First-principles data

Task: estimate the r²SCAN+U result for magnesium tungsten fluoride (MgWF6) in R-3.
Answer: K0 22 GPa

Q: What does DFT (r2SCAN) give for TaHg2Ga intermetallic in P4/mmm?
A: The K0 is 128 GPa.

Q: What does DFT (r2SCAN) give for Re2W3B4C3 in R3m?
A: The K0 is 376 GPa.

Q: What does DFT (r2SCAN) give for Rh6PtSn intermetallic in C2/m?
A: The K0 is 240 GPa.

Task: estimate the DFT (r2SCAN) result for Tb2Ni3Si5 in Ibam.
Answer: K0 145 GPa

Q: What does r²SCAN+U give for manganese zirconium vanadium oxide (MnZrV2O6) in P1?
A: The K0 is 185 GPa.

Measurements on As2Se3 (amorphous) find a bulk modulus of 14 GPa.
Q: What does r²SCAN+D4 give for As2Se3 in R-3m?
A: The K0 is 38 GPa.

Experimentally, CdSnO3 (phase not stated) has a bulk modulus of 185 GPa.
Task: estimate the DFT (r2SCAN) result for cadmium tin oxide (CdSnO3) in Pnma.
Answer: K0 186 GPa

Task: estimate the DFT (r2SCAN) result for titanium platinum nitride (Ti3PtN) in Pm-3m.
Answer: K0 217 GPa

Q: What does r²SCAN+U give for aluminum vanadium molybdenum oxide (AlVMoO6) in P42nm?
A: The K0 is 251 GPa.

Q: What does DFT (r2SCAN) give for Sc4Rh2CuAu intermetallic in R-3m?
A: The K0 is 126 GPa.

Q: What does DFT (r2SCAN) give for promethium mercury selenide (Pm4HgSe3) in I4/mmm?
A: The K0 is 73 GPa.

Q: What does DFT (r2SCAN) give for Ti6Al7 in R-3m?
A: The K0 is 115 GPa.

Task: estimate the r²SCAN+U result for Ni2O4B in Pnma.
Answer: K0 171 GPa

Q: What does DFT (r2SCAN) give for Y6ScIn5 intermetallic in Immm?
A: The K0 is 60 GPa.

Q: What does DFT (r2SCAN) give for SrPtP in P-6m2?
A: The K0 is 94 GPa.